1. B₂S₂O₉ (space group C2): G₀W₀@r2SCAN computed Eg^G₀W₀ 11.04 eV